Task: estimate the PBEsol+DMFT result for NbAlCo4 (space group F-43m, cubic).
Answer: linear specific heat coefficient γ 25.386 mJ/(mol K²)

Q: What does PBEsol+DMFT give for SrRh4P3 (space group P4/mmm)?
A: The linear specific heat coefficient γ is 6.320 mJ/(mol K²).

Task: estimate the PBEsol+DMFT result for CuNi5Sb2 (space group I4/mmm, tetragonal).
Answer: linear specific heat coefficient γ 28.976 mJ/(mol K²)

Q: What does PBEsol+DMFT give for MoNi9As2 (space group P4/mmm, tetragonal) ((110) biaxial strain, ε = +2.4%)?
A: The linear specific heat coefficient γ is 54.95 mJ/(mol K²).

Q: What does PBEsol+DMFT give for an ultrathin sheet of VSe2 (space group Cmce, orthorhombic) (4 ML)?
A: The linear specific heat coefficient γ is 16.512 mJ/(mol K²).

Task: estimate the PBEsol+DMFT result for Ta2NbWRu2 (space group Cmmm) (at 20 GPa).
Answer: linear specific heat coefficient γ 9.072 mJ/(mol K²)

Task: estimate the PBEsol+DMFT result for VCo (space group Pm-3m, cubic).
Answer: linear specific heat coefficient γ 28.86 mJ/(mol K²)

Task: estimate the PBEsol+DMFT result for La2NiP (space group Pnma, orthorhombic).
Answer: linear specific heat coefficient γ 6.356 mJ/(mol K²)